Calculations on TiTaCo (Fmmm) with DFT-r2SCAN yield a reflectance at 450 nm of 57 %, a reflectance at 550 nm of 58 %, a reflectance at 633 nm of 60 % and a reflectance at 650 nm of 60 %.

With r2SCAN+D3(BJ), we obtain for MgBiSbF12 (P1, triclinic) an average electron effective mass of 1.50 m0.

Calculations on RbK2VF5 (Immm, orthorhombic) with r2SCAN+U yield a shortest V–F bond length of 2.05 Å, a shortest K–F bond length of 2.59 Å and a shortest Rb–F bond length of 3.04 Å.

Calculations on Ba3PbBi6Se13 (P21/m, monoclinic) with r2SCAN+rVV10 yield a formation energy per atom of -1.01 eV per atom.

Calculations on PtInSn (F-43m, cubic) with DFT-r2SCAN yield an unscreened Drude plasma frequency ħω_p of 6.79 eV, a lowest volume plasmon energy Ep of 13.53 eV, a plasmonic quality factor −ε1/ε2 at 633 nm of 0.09, an absorptance averaged over the solar spectrum in the opaque limit of 35 %, a daylight transmittance of a 10 nm film of 27 % and an absorptive part ε2 of the interband dielectric function averaged from 800 to 2500 nm of 20.

With DFT-r2SCAN, we obtain for La2SiO4(CO3) (P-1, triclinic) an elastic stiffness constant C44 of 40.9 GPa, an elastic stiffness constant C55 of 46.2 GPa, an elastic stiffness constant C66 of 39.2 GPa, an elastic stiffness constant C14 of 3.8 GPa, an elastic stiffness constant C15 of -3.5 GPa and an elastic stiffness constant C16 of -9.8 GPa.

Calculations on Sr3Cu3Zn8 (Immm, orthorhombic) with DFT-r2SCAN yield a plasma frequency ωp of 4.52 eV, a √⟨v_F²⟩ of 6.06 ×10⁵ m/s, a resistivity–mean free path product (ρλ) of 16.3 ×10⁻¹⁶ Ω m², a smallest intraband plasma frequency of 3.65 eV, a maximum plasma frequency of 5.14 eV and a ρλ along the most favorable axis of 13.4 ×10⁻¹⁶ Ω m².

Calculations on Cs3RbW2S8 (P-3m1, trigonal) with r2SCAN+rVV10 yield a hole effective mass mh* in the (001) plane of 2.6 m0 and a c-axis hole mass mh,c of 9.3 m0.

With HSE06 + SOC, we obtain for p-type transport in Si2BAs (I-42d, tetragonal) a Seebeck coefficient S at T = 600 K and doping concentration 1e+18 cm⁻³ of 543 μV K⁻¹, a Seebeck coefficient S at T = 600 K and doping concentration 1e+19 cm⁻³ of 382 μV K⁻¹, a Seebeck coefficient S at T = 600 K and doping concentration 1e+20 cm⁻³ of 206 μV K⁻¹ and a Seebeck coefficient S at T = 600 K and doping concentration 1e+21 cm⁻³ of 78 μV K⁻¹.

With DFT-r2SCAN, we obtain for Zr2NbAl (P4/mmm, tetragonal) a zz component of the Zr electric-field-gradient tensor in its principal axis system of 3.13 ×10²¹ V/m², an EFG asymmetry parameter η at the Zr site of 0.00, an abs(CQ) for Zr of 13.3 MHz, a maximum zirconium nuclear quadrupole resonance (NQR) frequency of 4.00 MHz, a zz component of the Nb electric-field-gradient tensor in its principal axis system of 4.29 ×10²¹ V/m² and an EFG asymmetry parameter η at the Nb site of 0.00.

Calculations on GdTl (P4/mmm, tetragonal) with DFT-r2SCAN yield a magnetization M of 0.00 μB/atom.

With DFT-HSE06, we obtain for a (110)-oriented Pb3Sn2S4Se surface (I4mm, tetragonal) (11.7 Å thick) a calculated minimum direct band gap of 1.111 eV.